DFT results

## amorphous AlN, C on N's site, mean over sites
DFT-HSE06 results
remark: this method missed its lab check in oxides; a learned potential made the glass; often inside a band
E_vert(+1→+2) referenced to the valence band maximum: -0.27 eV
vertical trap depth below the conduction band edge for q = +1 → +2: 3.79 eV

## amorphous O66.67Zr33.33, Se(Zr) defect, ⟨…⟩ over sites
DFT-HSE06 results
remark: this method missed its lab check; a learned potential made the glass; often inside a band
E_vert(0→+1) referenced to the valence band maximum: -0.10 eV
vertical trap depth below the conduction band edge for q = 0 → +1: 5.31 eV

## amorphous O45.45Si36.36N18.18, Br(O) defect, ⟨…⟩ over sites
DFT-HSE06 results
remark: this method missed its lab check in oxides; a learned potential made the glass; HSE06 spreads holes too much in silica; only 2 of 6 sites gave a value
E_vert(-1→0) referenced to the valence band maximum: 0.85 eV
vertical trap depth below the conduction band edge for q = -1 → 0: 4.53 eV

## amorphous O66.67Ti33.33, La(Ti) defect, ⟨…⟩ over sites
DFT-HSE06 results
remark: this method missed its lab check; a learned potential made the glass
E_vert(0→-1) referenced to the valence band maximum: 2.79 eV
vertical trap depth below the conduction band edge for q = 0 → -1: 1.46 eV

## amorphous N57.14Si42.86, Cr(Si) defect, ⟨…⟩ over sites
DFT-HSE06 results
remark: this method missed its lab check in oxides; a learned potential made the glass; only 1 of 6 sites gave a value
E_vert(0→+1) referenced to the valence band maximum: 0.11 eV
vertical trap depth below the conduction band edge for q = 0 → +1: 4.33 eV

## amorphous HfAl2O5, S on Al's site, mean over sites
DFT-HSE06 results
remark: this method missed its lab check; a learned potential made the glass; only 2 of 6 sites gave a value
E_vert(+1→+2) referenced to the valence band maximum: -0.10 eV
vertical trap depth below the conduction band edge for q = +1 → +2: 5.96 eV

## amorphous O66.67Hf33.33, Al(i) defect, ⟨…⟩ over sites
DFT-HSE06 results
remark: this method missed its lab check; a learned potential made the glass
E_vert(+1→+2) referenced to the valence band maximum: 2.42 eV
vertical trap depth below the conduction band edge for q = +1 → +2: 3.18 eV

## amorphous La2O3, interstitial C, mean over sites
DFT-HSE06 results
remark: this method missed its lab check; a learned potential made the glass
E_vert(+3→+4) referenced to the valence band maximum: 1.40 eV
vertical trap depth below the conduction band edge for q = +3 → +4: 3.37 eV
E_vert(+1→+2) referenced to the valence band maximum: 2.34 eV
vertical trap depth below the conduction band edge for q = +1 → +2: 2.45 eV
E_vert(+1→0) referenced to the valence band maximum: 4.82 eV
vertical trap depth below the conduction band edge for q = +1 → 0: -0.05 eV

## amorphous TeO2, Mo on Te's site, mean over sites
DFT-HSE06 results
remark: this method missed its lab check; a learned potential made the glass; only 3 of 6 sites gave a value
E_vert(+1→0) referenced to the valence band maximum: 3.44 eV
vertical trap depth below the conduction band edge for q = +1 → 0: 0.47 eV

## amorphous O60In40, Cu(i) defect, ⟨…⟩ over sites
DFT-HSE06 results
remark: this method missed its lab check; a learned potential made the glass
E_vert(+3→+2) referenced to the valence band maximum: 1.68 eV
vertical trap depth below the conduction band edge for q = +3 → +2: 0.44 eV
E_vert(+1→+2) referenced to the valence band maximum: 0.41 eV
vertical trap depth below the conduction band edge for q = +1 → +2: 1.71 eV

## amorphous O60Y40, Cu(i) defect, ⟨…⟩ over sites
DFT-HSE06 results
remark: this method missed its lab check; a learned potential made the glass
E_vert(+3→+2) referenced to the valence band maximum: 1.91 eV
vertical trap depth below the conduction band edge for q = +3 → +2: 3.25 eV
E_vert(+2→+1) referenced to the valence band maximum: 3.33 eV
vertical trap depth below the conduction band edge for q = +2 → +1: 1.82 eV
E_vert(+1→+2) referenced to the valence band maximum: 0.08 eV
vertical trap depth below the conduction band edge for q = +1 → +2: 5.07 eV

## amorphous O60Sc40, Hf(Sc) defect, ⟨…⟩ over sites
DFT-HSE06 results
remark: this method missed its lab check; a learned potential made the glass; only 2 of 6 sites gave a value
E_vert(0→+1) referenced to the valence band maximum: 3.77 eV
vertical trap depth below the conduction band edge for q = 0 → +1: 1.64 eV

## a-InGaZnO4, Cr_In, mean of the individual site values
DFT-HSE06 results
remark: this method missed its lab check; a learned potential made the glass
E_vert(+3→+2) referenced to the valence band maximum: 1.56 eV
E_vert(+2→+1) referenced to the valence band maximum: 2.18 eV
vertical trap depth below the conduction band edge for q = +2 → +1: 0.54 eV
E_vert(0→+1) referenced to the valence band maximum: 0.24 eV
vertical trap depth below the conduction band edge for q = 0 → +1: 2.45 eV

## amorphous SiO2, interstitial C, mean over sites
DFT-HSE06 results
remark: this method missed its lab check; a learned potential made the glass; HSE06 spreads holes too much in silica
E_vert(+2→+1) referenced to the valence band maximum: 4.91 eV
vertical trap depth below the conduction band edge for q = +2 → +1: 2.59 eV
E_vert(+1→0) referenced to the valence band maximum: 4.20 eV
vertical trap depth below the conduction band edge for q = +1 → 0: 3.30 eV
E_vert(0→+1) referenced to the valence band maximum: 1.25 eV
vertical trap depth below the conduction band edge for q = 0 → +1: 6.24 eV

## amorphous La2Si2O7, Al on La's site, mean over sites
DFT-HSE06 results
remark: this method missed its lab check; a learned potential made the glass
E_vert(+1→0) referenced to the valence band maximum: 3.21 eV
vertical trap depth below the conduction band edge for q = +1 → 0: 2.62 eV

## amorphous O63.64La18.18Hf18.18, Si(Hf) defect, ⟨…⟩ over sites
DFT-HSE06 results
remark: this method missed its lab check; a learned potential made the glass; only 1 of 6 sites gave a value
E_vert(-1→0) referenced to the valence band maximum: 2.98 eV
vertical trap depth below the conduction band edge for q = -1 → 0: 2.39 eV